Calculated properties

rhodium germanide in Pnma was studied in linear response in r2SCAN, where its λ equals 0.63.
Within linear response in r2SCAN, ScZr7 in P-6m2 (spin-orbit: if heavy) is found to have a λ of 0.39.
Within linear response in r2SCAN, hexagonal C40 titanium disilicide is found to have a λ of 0.34.
Within linear response in r2SCAN, ZnPdAs in F-43m is found to have a λ of 1.65.
Within linear response in r2SCAN, Sc4AsSe3 in I4/mmm is found to have a λ of 0.38.